Calculations on orthorhombic Ce₂Rh₃Si₅ [Ibam] with DFT-r2SCAN yield an E_form of -1.0 eV/atom.

Calculations on RbRuTeO6 [P312] with DFT-r2SCAN yield an E_form of -1.3 eV/atom.